Computed values

A sulfur-for-chlorine substitution (S_Cl) in rubidium hexachloroplatinate (Rb₂PtCl₆) [Fm-3m, no. 225] was studied in r²SCAN+rVV10 with HSE06 band edges, where its donor level (0/+1) above Ev equals 1.03 eV, its donor level (0/+1) below Ec equals 2.12 eV, its acceptor level (−1/0) above Ev equals 2.89 eV and its acceptor level (−1/0) below Ec equals 0.27 eV.

Within r²SCAN+rVV10 shifted to the HSE06 gap, C₂₁H₁₄N₂OS [P-1, no. 2] is found to have a direct optical absorption onset E_onset at 1 μm⁻¹ of 3.63 eV, a calculated energy difference ΔE (absorption onset minus band gap) of 0.04 eV, a direct optical absorption onset E_onset at 10 μm⁻¹ of 3.64 eV, a direct optical absorption coefficient α at λ = 589 nm of 0.00 per μm and a maximum theoretical PV efficiency for a 0.5-micrometer-thick absorber (direct absorption only) of 0.8 %.

Mg₂Sr₂Zn₁₅ [R-3m, no. 166] was studied in DFT (r2SCAN), where its (ρλ)_max (worst transport axis) equals 16.7 ×10⁻¹⁶ Ω m².

P vacancy in Mg2P2Se6 [R-3] was studied in r²SCAN+rVV10 with HSE06 band edges, where its no. of unpaired e⁻ (charge +1) equals 0.00, its no. of unpaired e⁻ (charge 0) equals 1, its no. of unpaired e⁻ (charge -1) equals 0.00 and its no. of unpaired e⁻ (charge -3) equals 0.00.

Ca₂InOY [P4/mmm, no. 123] was studied in DFT (r2SCAN), where its λ_dip (reflectance) equals 400 nm and its reflectance at the dip minimum equals 38 %.

Fr₂S₄U [I4/mmm, no. 139] was studied in r²SCAN shifted to the HSE06 gap with spin–orbit coupling, where its calculated energy difference ΔE (absorption onset minus band gap) equals 0.00 eV, its direct optical absorption onset E_onset at 10 μm⁻¹ equals 1.34 eV, its direct optical absorption coefficient α at λ = 589 nm equals 15 per μm and its maximum theoretical PV efficiency for a 0.5-micrometer-thick absorber (direct absorption only) equals 31.3 %.

CsIn₂Sb₃ [Pm, no. 6] was studied in r²SCAN+rVV10, where its bulk elastic modulus equals 26 GPa.

Within DFT (r2SCAN), C₂InOTi₄ [P-6m2, no. 187] is found to have a bulk elastic modulus of 175 GPa.